Simulation summary

HSE06 + spin-orbit coupling predicts that the interface of InAlN (In fraction 0.25) with In0.25Al0.375Ga0.375N on ZnO(0001) has a calculated band gap Eg of the first layer of 3.56 eV.

a dielectric-dependent hybrid + spin-orbit coupling gives the interface of LaSc0.25Lu0.75O3 with LaAl0.25In0.75O3 on LaSc0.25Lu0.75O3(001) a calculated band gap Eg of the first layer of 6.296 eV and a calculated band gap Eg of the second layer of 5.022 eV.